DFT-r2SCAN run on tetragonal Fe5 Nb1 V4 (P4/mmm, no. 123) finished: mean Nb Bader volume = 15.0 Å3, mean V Bader volume = 10.7 Å3, mean Fe Bader volume = 14.6 Å3
r²SCAN shifted to the HSE06 gap run on trigonal Ca3 H12 Rh2 (P-3m1, no. 164) finished: no(589 nm) = 2.20, refractive index along the c axis at 589 nm = 2.24
DFT-HSE06 run on rhombohedral La1 Mg2 O6 Ta1 (R-3, no. 148), +3% uniaxial strain along [11-20], other dimensions held finished: calculated bandgap energy = 5.7 eV
DFT-r2SCAN run on monoclinic Ag5 F2 S2 (C2/m, no. 12) finished: reflectance dip wavelength = 620 nm, minimum reflectance of the dip = 14 %
r²SCAN+rVV10 run on triclinic C2H4LiNaO5 (P-1, no. 2) finished: average phonon frequency of the Na atoms = 197 cm-1, average phonon frequency of the Li atoms = 437 cm-1, average phonon frequency of the H atoms = 1640 cm-1, average phonon frequency of the C atoms = 901 cm-1, average phonon frequency of the O atoms = 442 cm-1
r²SCAN + SOC run on La2O2(CN2) (P-3m1), electrons finished: absolute Seebeck coefficient S(T = 600 K) at doping level N = 1e+18 cm⁻³ = -722 uV/K, absolute Seebeck coefficient S(T = 600 K) at doping level N = 1e+19 cm⁻³ = -524 uV/K, absolute Seebeck coefficient S(T = 600 K) at doping level N = 1e+20 cm⁻³ = -327 uV/K, absolute Seebeck coefficient S(T = 600 K) at doping level N = 1e+21 cm⁻³ = -139 uV/K
r²SCAN+U and HSE06 run on tetragonal Cu1 Mn1 O6 Sb1 (P4_2nm, no. 102) finished: square of the largest thickness-shear coupling factor k = 0.0 %, highest e31,f under substrate clamping = 0.09 C/m2, maximum energy harvesting figure of merit = 0.05 GPa
r²SCAN+rVV10 run on Ag2SnSeS2 (Cmc21) finished: second-order elastic constant C44 = 8.8 GPa, second-order elastic constant C55 = 10.3 GPa, second-order elastic constant C66 = 8.9 GPa
HSE06 + SOC run on tetragonal Pb3 Sn1 Te4 (P4/mmm, no. 123), holes in the valence band finished: maximum power factor per unit relaxation time (PF/τ) at 300 K = 30 ×10¹⁰ W/(m K² s), maximum power factor per unit relaxation time (PF/τ) at 600 K = 68 ×10¹⁰ W/(m K² s), maximum power factor per unit relaxation time (PF/τ) at 900 K = 100 ×10¹⁰ W/(m K² s)
DFT-r2SCAN run on monoclinic Fe3 N3 Nb2 V4 (C2/c, no. 15) finished: magnetic moment per atom = 0.0 μ_B/atom
r²SCAN+rVV10 run on monoclinic Cl6 Cs3 P1 (P2_1/c, no. 14) finished: cesium 5p occupation number per atom = 6.0, normalized first moment of the occupied Cs 5p projected density of states about the VBM = -7.33 eV, phosphorus 3p occupation number per atom = 2.3, chlorine 3p occupation number per atom = 5.6, normalized first moment of the occupied Cl 3p projected density of states about the VBM = -2.26 eV
DFT-r2SCAN run on Rb2CaPu3O12 (C2) finished: electron effective mass m* = 15.00 m_0
r²SCAN + SOC run on Mg2Ta2O7 (P-1), holes finished: absolute Seebeck coefficient S(T = 600 K) at doping level N = 1e+18 cm⁻³ = 796 uV/K, absolute Seebeck coefficient S(T = 600 K) at doping level N = 1e+19 cm⁻³ = 598 uV/K, absolute Seebeck coefficient S(T = 600 K) at doping level N = 1e+20 cm⁻³ = 400 uV/K, absolute Seebeck coefficient S(T = 600 K) at doping level N = 1e+21 cm⁻³ = 210 uV/K
DFT-r2SCAN run on cubic Cu4 Sb1 Sn1 (F-43m, no. 216) finished: absorption cross section per unit volume of a small sphere in water from 400 to 700 nm = 10 μm²/μm³, absorption cross section per unit volume of a small sphere in water from 700 to 1350 nm = 3.9 μm²/μm³
r²SCAN+rVV10 run on hexagonal I2 Pb1 (P6_3mc, no. 186) finished: energy cost of exfoliation per unit area (ΔE_exf) = 11.3 meV/Å^2, exfoliation energy = 68 meV per atom, monolayer IP = 6.62 eV
r²SCAN shifted to the HSE06 gap run on Cs2NaRhH6 (P-3m1) finished: photon energy at which the direct absorption coefficient reaches 1 μm⁻¹ = 4.70 eV, calculated offset of the absorption onset above the band gap = 0.29 eV, photon energy at which the direct absorption coefficient reaches 10 μm⁻¹ = 5.20 eV, direct-transition absorption coefficient α(589 nm) = 0.00 per μm, theoretical maximum power conversion efficiency of a 0.5 μm thick solar cell from direct absorption = 0.0 %
r²SCAN+rVV10 run on tetragonal In4 Sb3 Se1 (I-42m, no. 121) finished: In-5s N(EF) per eV per In atom = 0.15, In-5p N(EF) per eV per In atom = 0.15, Sb-5s N(EF) per eV per Sb atom = 0.042, Sb-5p N(EF) per eV per Sb atom = 0.16, Se-4p N(EF) per eV per Se atom = 0.14
DFT-r2SCAN run on hexagonal Al1 Ni3 Y2 (P6_3/mmc, no. 194) finished: real permittivity ε′ at 633 nm = -6.3, ε″(633 nm) = 27
r²SCAN + SOC run on melilite-type Ba2ZnGe2O7 finished: r2SCAN Eg w/ SOC = 3.78 eV
r²SCAN+rVV10 with HSE06 band edges run on rock-salt BaS, native S interstitial (S_i) (remark: further charges may be stable) finished: trap level Et − Ev (0/+2) = 0.51 eV, trap depth Ec − Et (0/+2) = 2.61 eV, trap level Et − Ev (-2/0) = 2.79 eV, trap depth Ec − Et (-2/0) = 0.33 eV
r²SCAN+rVV10 run on YScGaN3 (Imm2) finished: harmonic mean of the directional hole effective masses = 0.477 m_0
DFT-r2SCAN run on monoclinic Cu2 Se2 Si1 Te2 Zn1 (C2, no. 5) finished: ω_max = 388 cm-1, ωLO,max at Γ = 388 cm-1, first moment of the normalized phonon density of states = 158 cm-1, ΘD from the first moment of the phonon DOS = 303 K, largest phonon DOS gap = 137 cm-1, ZPE = 29.4 meV per atom
DFT-r2SCAN run on tetragonal Cr1 Fe1 V2 (P4/mmm, no. 123) finished: unscreened Drude plasma frequency ħω_p = 4.80 eV, ħω of the lowest plasmon = 10.52 eV, absorptance averaged over the solar spectrum in the opaque limit = 43 %, light transmittance τv of a 10 nm layer = 16 %, hyperbolic spectral bandwidth Δ(ħω) = 0.00 eV, average interband contribution to Im(ε) in the 800–2500 nm range = 31
DFT-r2SCAN run on rhombohedral Pt7 Si2 Sr3 (R-3m, no. 166) finished: density of states at the Fermi level with spin-orbit coupling = 0.35 per eV per atom